First-principles data

compound & space group & case & theory & remark & result \\
\hline
triclinic ordered Hf0.25Ti0.75O2 & P-1, #2 & F_O, site 2i at 0.42 0.63 0.65, in the growth that favours it most & r2SCAN with HSE06 band edges & further charges may be stable & formation energy in the +1 charge state with the Fermi level at the valence band maximum -3.21 eV; formation energy in the 0 charge state with the Fermi level at the valence band maximum 0.21 eV \\
Rb2Cd2BiAs & P4mm & - & r2SCAN+rVV10 & - & m_h* (ab plane) 0.23 m₀; m_h* along c 7.1 m₀ \\